Computed values

BiNi2 [P-3, trigonal] by the learned potential PET-OMATPES, at its own relaxed structure and not DFT's → volume in a learned potential, at its own relaxed structure 18.34 Å³ per atom, formation energy in a learned potential, at its own relaxed structures 0.050 eV per atom, energy above rivals in a learned potential, at its own relaxed structures 50 meV per atom
HfNi2N [P21/m] by the learned potential PET-OMATPES, at its own relaxed structure and not DFT's → volume in a learned potential, at its own relaxed structure 11.52 Å³ per atom, formation energy in a learned potential, at its own relaxed structures -0.912 eV per atom, energy above rivals in a learned potential, at its own relaxed structures 75 meV per atom